DFT results

RhGaMgO4 (space group P4_122, No. 91) by r2SCAN => elastic modulus c11 296 GPa, elastic modulus c12 112 GPa, elastic modulus c13 153 GPa, elastic modulus c33 251 GPa, elastic modulus c44 92.6 GPa, elastic modulus c66 50.7 GPa